Simulation summary

crystal & space group & system & functional & remark & result \\
\hline
NbRu$_5$Ti$_6$ & Immm & - & r²SCAN & - & unscreened free-carrier plasma energy ħω_p 4.90 eV; lowest principal unscreened plasma frequency 4.49 eV; energy of the lowest plasmon mode 10.88 eV; total solar absorptance of an opaque surface 39 %; fraction of daylight transmitted by a 10-nm-thick film 12 %; width of the hyperbolic region 0.00 eV \\
InSn4 & Immm & - & r²SCAN & - & unscreened free-carrier plasma energy ħω_p 9.58 eV; lowest principal unscreened plasma frequency 8.61 eV; energy of the lowest plasmon mode 12.78 eV; plasmonic quality factor −ε$_1$/ε$_2$ at 633 nm 1.2; total solar absorptance of an opaque surface 13 %; fraction of daylight transmitted by a 10-nm-thick film 10 % \\
MnIrS3 & R-3 & - & r²SCAN+SOC & - & magnetization due to electron spin 0.54 T \\
YbSe2 & P4/nmm & (001) surface, ending in Se over Yb & r²SCAN & - & surface energy γ 0.46 J/m^2 \\
Cl$_3$F$_2$SbTl$_2$ & P$\bar{1}$ & - & r²SCAN+rVV10 & - & Sb 5p PDOS per atom integrated over occupied states 1.4; normalized first moment of the occupied Sb 5p projected density of states about the VBM -4.59 eV; Cl 3p PDOS per atom integrated over occupied states 5.4; normalized first moment of the occupied Cl 3p projected density of states about the VBM -2.37 eV; F 2p PDOS per atom integrated over occupied states 5.6; normalized first moment of the occupied F 2p projected density of states about the VBM -4.71 eV \\
Ag$_2$CaMg & R$\bar{3}$m & - & r²SCAN & metallic, and in good metals electrons carry most of the heat & bulk/shear modulus ratio 1.91; v$_l$ 3.32 km/s; transverse elastic wave velocity v$_t$ 1.84 km/s; average sound velocity 2.05 km/s; characteristic Debye temperature Θ 215 K; κ$_{min}$ 0.48 W/(m·K) \\
HfSb$_4$Sc$_3$ & Cmmm & - & r²SCAN+rVV10 & - & Sc 3d PDOS at E$_F$ (states/eV/Sc atom) 0.39; Hf 5d PDOS at E$_F$ (states/eV/Hf atom) 0.62; Sb 5s PDOS at E$_F$ (states/eV/Sb atom) 0.003; Sb 5p PDOS at E$_F$ (states/eV/Sb atom) 0.084 \\
Hf$_4$NbZn$_3$ & P4/mmm & - & r²SCAN & - & Hf 5d PDOS at E$_F$ (states/eV/Hf atom) 0.91; Nb 4d PDOS at E$_F$ (states/eV/Nb atom) 1.68; Zn 3d PDOS at E$_F$ (states/eV/Zn atom) 0.017 \\
γ′-AlPt$_3$ & - & - & HSE06 & - & softest optical mode frequency at q = 0 (negative if unstable) 105.8 cm⁻¹ \\
P63/mmc TaS2(0001) on Fm-3m TaN(100) & - & - & r²SCAN+rVV10 & - & W$_{sep}$ 1.79 J/m^2; minimum atom–atom distance between film and substrate 2.56 Å; work function difference (TaS$_2$ minus TaN) 3.02 eV \\
Mn7Sn & Fm-3m & - & TM & - & density of states within about 0.2 eV of the Fermi energy 0.983 states/eV per atom; DOS spin polarization near E$_F$ -54.03 %; max. atomic spin moment m$_s$ 3.708 μ_B \\
Na2AcOsO6 & P21/c & - & r²SCAN & - & Bader partial charge averaged over Na sites 0.88 e; Bader partial charge averaged over Ac sites 2.31 e; Bader partial charge averaged over Os sites 2.81 e; Bader partial charge averaged over O sites -1.15 e \\
C$_4$H$_2$O$_4$ & P2$_1$/m & - & r²SCAN+rVV10 & - & hull distance 303 meV/atom; cohesive energy per atom 5.33 eV atom⁻¹; density 2.03 g cm⁻³ \\
Cs2NaYAt6 & Fm-3m & - & r²SCAN+rVV10 & - & minimum Y–At interatomic distance 3.08 Å; minimum Na–At interatomic distance 3.14 Å; minimum Cs–At interatomic distance 4.40 Å \\
V4MoSn & Cmmm & - & r²SCAN & - & magnetization M 0.00 μ_B/atom \\
3R-AgO$_2$Rh & - & - & r²SCAN & - & in-plane (ab) hole effective mass 1.9 m_0; hole effective mass along [001] 2.8 m_0 \\
Cd$_2$Cs & Imma & - & r²SCAN & doubtful: two programs disagree under PBEsol & volume 37.2 Å³ per atom \\
TiGe$_2$ (titanium digermanide) & P6$_2$22 & - & LDA & - & softest optical mode frequency at q = 0 (negative if unstable) 106.6 cm⁻¹ \\
Ba$_2$Na$_3$PaSe$_6$ & C2/m & - & r²SCAN+rVV10 & - & Bader partial charge averaged over Na sites 0.86 e; Bader partial charge averaged over Ba sites 1.42 e; Bader partial charge averaged over Pa sites 2.20 e; Bader partial charge averaged over Se sites -1.27 e \\
Ag$_2$AlGaSe$_4$ & I$\bar{4}$ & - & r²SCAN and r²SCAN+rVV10 & - & ε$_{inf}$ 6.86; ionic permittivity 2.46; optical index n 2.62; birefringence magnitude 0.052; optical reflectivity at photon energies below E$_g$ 0.200; electronic contribution to the polarizability 30.8 Å³ per formula unit \\
O$_2$PbZr$_2$ & I4/mmm & - & r²SCAN & - & principal component of the electric field gradient at the oxygen site 1.73 ×10²¹ V/m²; (V$_{xx}$ − V$_{yy}$)/V$_{zz}$ at the O site 0.00; magnitude of the O quadrupole coupling constant 1.07 MHz; maximum oxygen nuclear quadrupole resonance (NQR) frequency 0.322 MHz \\
CoO$_6$PuSr & P$\bar{3}$1c & - & r²SCAN+U & - & magnitude of the Co quadrupole coupling constant 16.2 MHz; maximum cobalt nuclear quadrupole resonance (NQR) frequency 3.47 MHz; principal component of the electric field gradient at the oxygen site -6.25 ×10²¹ V/m²; (V$_{xx}$ − V$_{yy}$)/V$_{zz}$ at the O site 0.88; magnitude of the O quadrupole coupling constant 3.87 MHz; maximum oxygen nuclear quadrupole resonance (NQR) frequency 1.04 MHz \\
Ti2Nb2VB6 & Cmmm & - & r²SCAN & - & C$_{11}$ 576 GPa; C$_{12}$ 99.3 GPa; C$_{13}$ 137 GPa; C$_{22}$ 525 GPa; C$_{23}$ 133 GPa; C$_{33}$ 461 GPa \\
Np$_3$O$_{12}$PbRb$_4$ & Im$\bar{3}$m & - & r²SCAN+U & - & hull distance 0.0 meV/atom; density 7.26 g cm⁻³ \\